Simulation summary

C20H36N4O4P2S4 (P-1) / r2SCAN+rVV10 shifted to the HSE06 gap / n (λ = 589 nm, E at 46° to c) 1.61 / n (λ = 589 nm, E at 55° to c) 1.82 / index of refraction at 37° to the a-axis for a wavelength of 589 nm 1.95
YMoO3 (Pnma) / r2SCAN+U+rVV10 / B0 190 GPa
LiCoSiO4 (P4122) / r2SCAN+U / enthalpy of formation -2.30 eV/atom
Cu2CdSiTe2S2 (C2) / DFT-r2SCAN / magnetization M 0.00 μB per atom
ScTaC2 (R-3m) / DFT-r2SCAN / G 189 GPa / Young's modulus E 450 GPa
AgBi2IrO6 (R3) / DFT-HSE06 / calculated Eg 0.11 eV
HfTi2Ni3PdAs4 (Pm) / DFT-r2SCAN / elastic constant C11 208 GPa / elastic constant C12 107 GPa / elastic constant C13 96.8 GPa / elastic constant C22 225 GPa / elastic constant C23 110 GPa / elastic constant C33 266 GPa
Li2FeCr(PO4)2 (P21/m) / r2SCAN+U / mean Li Bader volume 3.1 Å³ / mean Fe Bader volume 10.1 Å³ / mean Cr Bader volume 10.8 Å³ / mean P Bader volume 2.8 Å³ / mean O Bader volume 14.4 Å³
Ba2PrSbO6 (R-3) / DFT-PBEsol / length of lattice vector a 6.055 angstrom / c-axis lattice parameter 14.68 angstrom
HoCoSn (Pnma) / DFT-r2SCAN / B0 80 GPa
Y5Pt2As (I4/mcm) / DFT-r2SCAN / electric field gradient Vzz at As 0.16 ×10²¹ V/m² / arsenic electric field gradient (EFG) asymmetry parameter 0.00 / As quadrupolar coupling constant CQ (absolute value) 1.22 MHz / max. NQR freq. (As) 0.611 MHz
LiNbO3-type nickel titanate / r2SCAN+U / ab-plane effective electron mass 2.6 m₀ / electron effective mass along c 9.7 m₀
SrBiO3 (R-3) / DFT-r2SCAN / electron Fröhlich parameter αe 1.41 / e⁻ polaron binding energy 62 meV / polaronic electron mass 0.48 m₀ / mean energy of the longitudinal polar phonons 43 meV
YPuO2Te (I4mm) / DFT-r2SCAN / conduction-band effective mass 2.50 m₀
LaZnGa (P63/mmc) / DFT-r2SCAN (remark: has imaginary modes; without LO-TO splitting) / highest Γ-point phonon frequency 192 cm-1
C15b HfNi5 (110), top layer 2 Ni, then HfNi3 / DFT-r2SCAN / work function 4.24 eV
Cs2HfTe3O12 (R-3m) / DFT-r2SCAN / energy above the convex hull 0.0 meV per atom / E_coh per atom 4.50 eV/atom / volumetric mass density 6.13 g/cm³ / ΔEf with SOC -1.785 eV/atom
Cs3As5O9 (P31m) / DFT-r2SCAN (remark: has imaginary modes; without LO-TO splitting) / highest Γ-point phonon frequency 852 cm-1
copper(II) hexafluorozirconate (I4/mmm) / DFT-r2SCAN / atomic volume 16.3 Å3/atom
V2OF7 (Cm) / r2SCAN+U+rVV10 / elastic constant C46 1.2 GPa
WMoSeS3 (P-6m2) / r2SCAN+rVV10 shifted to the HSE06 gap / long-wavelength limit of the optical refractive index n∞ 3.45 / high-frequency dielectric constant ε∞ 11.9 / index of refraction at 589 nm 4.41 / zero-frequency electronic birefringence Δn(0) 0.757 / birefringence at 589 nm 1.749 / absorption threshold for vertical transitions at α = 1 μm⁻¹ 1.99 eV
Ca3Ga2N4 (C2/c) / DFT-r2SCAN / Pugh's ratio B/G 1.65 / longitudinal acoustic velocity 7.05 km/s / transverse elastic wave velocity vt 4.08 km/s / average sound velocity 4.53 km/s / Debye temp. 565 K / minimum phonon thermal conductivity 1.5 W m⁻¹ K⁻¹
CdMn5Br12 (C2/m) / r2SCAN+U+rVV10 / mh* (∥ layers) 1.7 m₀ / hole density-of-states effective mass 3.5 m₀ / Nv at 300 K 1.6e+20 cm⁻³ / E(VB) − E(VB−1) in the spin channel of the valence-band maximum 0.00 eV / absolute VBM↑–VBM↓ separation 0.07 eV
SrSnO3 (001) (Pnma) with a Sc5Si3 (10-10) (P63/mcm) overlayer / r2SCAN+rVV10 / shortest nearest-neighbor distance across the interface 2.04 angstrom / potential step due to the interface dipole -0.305 eV